Compound, Space group, Theory, Remark, ΔE_f [eV per atom], experiment
Nb6RhPd, Pm-3, r²SCAN+rVV10, -, -0.24, -
Cu4SeS3, R-3m, r²SCAN+rVV10, -, -0.22, -
Na3AgHf2O6, C2/m, r²SCAN, -, -2.59, -
NbSiC2, R3m, DFT-LDA, doubtful: it includes the strain energy of another functional's geometry, 0.13, -
(SOCl2)(PO2Cl3), P1, r²SCAN+D4, -, -0.91, -
Ag2LuScO4, R-3m, r²SCAN+rVV10, -, -2.50, -
ThCu2P2, P-3m1, GGA-PBE, -, -0.79, -
Rb2Fe(SO4)F2, P21, r²SCAN+U, -, -2.21, -
TaMoN, P3m1, GGA-PBEsol, -, -0.58, -
CsHg4Cl5, I4/mmm, GGA-PBE, -, -0.70, -
PbNb2CCl2, P-3m1, r²SCAN+rVV10, -, -1.02, -
Mg4ZnTe5, R3m, r²SCAN, -, -0.95, -
Ca(SCN)2, P21/c, r²SCAN+rVV10, -, -0.49, -
AlSbTe, Pmc21, r²SCANh, -, -0.39, -
Eu7O7Br4, R3m, GGA-PBE, -, -2.69, -
CsAg, Pm-3m, r²SCAN, -, 0.11, -
CsPbClF2, P4mm, r²SCAN+rVV10, -, -2.41, -
Na4Co3O8, P1, r²SCAN+U, -, -1.20, -
alpha-tin selenide, Pnma, r²SCAN, -, -0.46, formation enthalpy -88.7 kJ/mol (298.15 K)
Na3NbO4, I-43m, r²SCAN, -, -2.27, -
Tl2LuF5, Cmcm, r²SCAN, -, -3.13, -
Ti5WSi4, P4/m, r²SCAN, -, -0.76, -
Mo2TaWN2, P4mm, r²SCAN+SOC, -, -0.52, -
Ca6CBi2O, Fm-3m, r²SCAN+rVV10, -, -1.26, -